Calculated properties

According to AM05, Sr$_2$SH$_2$ (P$\bar{3}$m1) has a unit cell volume (5 atoms) of 103.6 Å³ and a volume per atom of 20.72 Å³.

At the DFT (PBEsol) level, HgMn$_2$Mg$_3$S$_6$ (P3m1) (remark: not the ground state) shows a unit cell volume (12 atoms) of 270.2 Å³ and a volume per atom of 22.51 Å³.

At the r2SCAN meta-GGA level, Mg3IrPt2 (Cmmm) shows a unit cell volume of 362.6 Å³, a number of atoms in the cell of 24 and a volume per atom of 15.11 Å³.

According to DFT (PBEsol), ordered Rb$_{0.5}$K$_{2.5}$P (P3m1) has a unit cell volume of 279.9 Å³, a number of atoms in the cell of 8 and a volume per atom of 34.98 Å³.

At the r2SCAN+D4 level, sodium azide (R$\bar{3}$m) shows a unit cell volume (hexagonal axes) of 168.0 Å³ and a number of atoms in the cell of 12.

According to DFT (PBE), AlNi$_2$As (Pmn2$_1$) has a unit cell volume (8 atoms) of 108.5 Å³ and a volume per atom of 13.56 Å³.

According to PET-MAD-S 1.6 (machine-learned potential), Na$_2$FrAsS$_4$ (I$\bar{4}$2m) has a unit cell volume (16 atoms) of 472.2 Å³.

According to HSE06 hybrid DFT, Ta3TiCo2 (Fmm2) has a unit cell volume (24 atoms) of 359.8 Å³ and a volume per atom of 14.99 Å³.

At the DFT (PBEsol) level, Ga3AlAs4 (Pmm2) shows a unit cell volume of 182.2 Å³ and a number of formula units Z of 1.

According to SevenNet-l3i5 (machine-learned potential), In$_3$CuPt$_2$La$_3$ (P$\bar{6}$2m) has a unit cell volume (9 atoms) of 217.6 Å³.

According to SevenNet-0 (machine-learned potential), MnMgO$_3$ (R$\bar{3}$) (remark: not the ground state) has a unit cell volume (hexagonal axes) of 303.0 Å³ and a number of formula units Z of 6.

At the r2SCAN meta-GGA level, In2AlGa5P6Sb2 (Pm) shows a unit cell volume of 380.0 Å³ and a number of atoms in the cell of 16.

According to r2SCAN meta-GGA, Fe$_2$Ag$_2$CaS$_5$ (Cmc2$_1$) has a unit cell volume of 892.8 Å³ and a number of atoms in the cell of 40.

At the DFT (PBEsol) level, karrooite (magnesium dititanate) shows a unit cell volume (32 atoms) of 361.9 Å³.

According to r2SCAN meta-GGA, Mg5BeNiS8 (Immm) has a unit cell volume of 523.2 Å³, a number of atoms in the cell of 30 and a volume per atom of 17.44 Å³.

According to vdW-DF2, BiSb$_3$P$_4$Te$_4$ (P1) (remark: doubtful: it relaxed to a cell whose proportions differ from the given one's by over 8%) has a unit cell volume (Z = 1) of 450.8 Å³ and a volume per atom of 37.56 Å³.